Simulation summary

formula	symmetry	case	method	remark	result
triclinic C₂₀H₁₇GeN	#2	-	r2SCAN+rVV10 shifted to the HSE06 gap	-	zero-frequency electronic refractive index 1.79; electronic dielectric constant 3.22; real part of the complex refractive index at 589 nm 1.84; long-wavelength refractive-index anisotropy 0.189; birefringence Δn at 589 nm 0.208; Abbe number 25
hexagonal Ge₃O₉Sb₂	#176	-	r2SCAN+rVV10	-	energy above the hull (EAH) 54 meV/atom; E_coh per atom 4.79 eV atom⁻¹; ρ 4.88 g/cm3; formation enthalpy with spin-orbit coupling -1.681 eV atom⁻¹
Ca2Pd3Si	R-3m	+2% biaxial strain in the (11-20) plane, other dimensions held	r2SCAN	-	lowest ω_opt(Γ) (< 0 if imaginary) 79.21 cm^-1
triclinic CaNbO₄	#2	conduction-band electrons	r2SCAN + SOC	-	S (600 K, doping 1e+18 cm⁻³) -755 μV/K; S (600 K, doping 1e+19 cm⁻³) -557 μV/K; S (600 K, doping 1e+20 cm⁻³) -359 μV/K; S (600 K, doping 1e+21 cm⁻³) -165 μV/K
hexagonal Br₃CdCs	-	H interstitial defect (Hᵢ)	r2SCAN+rVV10 with HSE06 band edges	-	luminescence band width at 300 K for capture of a hole by the defect with charge -1 0.65 eV
triclinic C₁₂H₈P₈	#2	-	r2SCAN + SOC	-	spin splitting of the valence band 0.00 meV; valence-band spin-splitting constant 0.00 eV Å; energy separation of the spin-split conduction bands 0.00 meV; conduction-band spin-splitting constant α 0.00 eV Å
film of Cu(110) on PbO(100)	-	-	r2SCAN+rVV10 with HSE06 band edges	this method failed a lab check: a barrier's change between two metals on one substrate	n-type Schottky barrier 0.80 eV; p-type Schottky barrier 2.10 eV
monoclinic As₄HfNi₂Pd₂Zr₂	#6	-	r2SCAN	-	bulk elastic modulus 139 GPa